DFT results

compound	symmetry	method	E_form [eV atom⁻¹]
Li4Cr3Sn5O16	Cm	r2SCAN+U	-2.09